Simulation summary

DFT (PBE) predicts that L12 Pt3In [Pm-3m] has a unit cell volume of 66.42 Å³ and a number of atoms in the cell of 4. DFT (r2SCAN) predicts that LaAg5Al7 [Imm2] has a unit cell volume of 466.7 Å³, a number of atoms in the cell of 26 and a volume per atom of 17.95 Å³. PBE+D3(BJ) gives W4S5Te3 [Cm, No. 8] a unit cell volume of 481.7 Å³ and a number of formula units Z of 2. DFT (PBEsol) gives Sn7Se2Te5 [C2/m, No. 12] a unit cell volume of 831.5 Å³ and a number of formula units Z of 2. DFT (r2SCAN) predicts that perovskite LaPdO3 has a unit cell volume of 260.2 Å³, a number of atoms in the cell of 20 and a volume per atom of 13.01 Å³. r2SCAN+rVV10 predicts that C20Sb3O2F5 [P-1, No. 2] has a unit cell volume (60 atoms) of 707.4 Å³. LAK predicts that Al3N2Sb [P3m1, No. 156] has a unit cell volume (Z = 1) of 99.41 Å³ and a volume per atom of 16.57 Å³. DFT (LDA) predicts that GeSiC2 [P-4m2] has a unit cell volume (4 atoms) of 43.79 Å³. hybrid DFT (HSE06) gives MnFe2Al [Fm-3m, No. 225] (remark: not the ground state; doubtful) a unit cell volume (Z = 4) of 225.4 Å³. PET-OMat-S (machine-learned potential) predicts that Cu2ZnCdGa2S6 [P1, No. 1] has a unit cell volume of 244.2 Å³, a number of formula units Z of 1 and a volume per atom of 20.35 Å³. r2SCAN+rVV10 gives BiB3O6 [C2] a unit cell volume of 216.2 Å³ and a number of formula units Z of 2. DFT (r2SCAN) predicts that Ti8Pb3SiN4 [R-3m, No. 166] has a unit cell volume (hexagonal axes, Z = 3) of 703.4 Å³.